V₃IrNi₃Si₅ (space group R3m) by MACE-MPA-0 (machine-learned potential) => unit cell volume (hexagonal axes) 510.3 Å³, number of formula units Z 3, volume per atom 14.17 Å³
Rh₃GeBi₂ (space group Cmc2₁) by r²SCAN => unit cell volume (24 atoms) 456.0 Å³, volume per atom 19.00 Å³
MnZnTiO4 (space group Imma) by rigid-ion Morse (force field) => unit cell volume 316.3 Å³, number of formula units Z 4
Pt₄S₃Se₃Te₂ (space group Cm) by rev-vdW-DF2 => volume of the unit cell 495.1 Å³, number of formula units Z 2
LiBiO₃ (space group R3c) by PBEsol => unit cell volume (hexagonal axes, Z = 6) 349.1 Å³
SiGe (space group Pnnm) by PBEsol => unit cell volume 171.5 Å³, number of formula units Z 4
Hf5Sn2Sb2 (space group Cmcm) by r2SCAN+rVV10 => unit cell volume (36 atoms) 768.6 Å³, volume per atom 21.35 Å³
ZnSeO₃ (space group Pbca) by PBE0 => cell volume 555.6 Å³, number of formula units Z 8
K₂InBiIBr₅ (space group P1) by PBEsol => unit cell volume (10 atoms) 388.0 Å³
Ni₅Ag (space group P4/mmm) by PBEsol => unit-cell volume 68.70 Å³, number of atoms in the cell 6
Nb₄CN₃ (space group Cmmm) by PBEsol => cell volume 170.4 Å³, number of atoms in the cell 16
zinc-blende GaN by LAK => cell volume (Z = 4) 94.46 Å³
NaAgTiF₆ (space group P312) by PBEsol => unit cell volume (Z = 1) 133.4 Å³, volume per atom 14.83 Å³
w-BN by revPBE+D3 => unit cell volume (Z = 2) 23.72 Å³, volume per atom 5.930 Å³
YPS (space group Pnma) by r²SCAN => cell volume 480.5 Å³, number of atoms in the cell 24, volume per atom 20.02 Å³
Sc₂NSe (space group R3̄m) by r²SCAN => volume of the conventional unit cell (hexagonal axes, Z = 3) 184.7 Å³
Ba₂BiTaO₆ (space group P4/mmm) by r²SCAN => conventional cell volume (Z = 1) 158.5 Å³, volume per atom 15.85 Å³
Pt₆P (space group P4/mmm) by r²SCAN => unit cell volume 107.2 Å³, number of atoms in the cell 7
Fr₃HF₂ (space group P3̄m1) by HSE06 => cell volume V (Z = 1) 188.4 Å³, volume per atom 31.40 Å³
Hf₁₀C₆As₅ (space group P6̄m2) by r²SCAN => unit cell volume (Z = 1) 324.9 Å³
MgHgO₂ (space group C2/c) by SevenNet-l3i5 (machine-learned potential) => unit cell volume (16 atoms) 221.3 Å³
HoScO2Br2 (space group Pmma) by r2SCAN+rVV10 => unit cell volume (12 atoms) 227.9 Å³, volume per atom 18.99 Å³
LaAlB₂O₆ (space group R3̄) by LDA => cell volume (hexagonal axes, 30 atoms) 307.0 Å³, volume per atom 10.23 Å³
M-YTaO₄ (space group C2/c) by MACE-MPA-0 (machine-learned potential) => volume of the unit cell (24 atoms) 303.9 Å³, volume per atom 12.66 Å³